Simulation summary

NbI3Br (Cmc21, orthorhombic); r2SCAN+D4; volumetric mass density: 5.15 g cm⁻³; signed distance to the hull of all other phases (positive above): 6 meV per atom
LaPt2Zn2H (I4/mmm, tetragonal); r2SCAN; volumetric mass density: 10.54 g cm⁻³; signed distance to the hull of all other phases (positive above): 113 meV per atom; E_coh per atom: 4.12 eV per atom; total density of states (TDOS) at EF: 0.33 per eV per atom
2-MnP4 (P-1); r2SCAN+rVV10; volumetric mass density: 4.12 g cm⁻³; signed distance to the hull of all other phases (positive above): -74 meV per atom; E_coh per atom: 3.90 eV per atom; vs experiment: density = 4.065 g/cm³ (triclinic 2-layer (2L), 298 K, X-ray density)
LiYSiO4 (I-4); r2SCAN; volumetric mass density: 4.09 g cm⁻³; signed distance to the hull of all other phases (positive above): 101 meV per atom; E_coh per atom: 6.27 eV per atom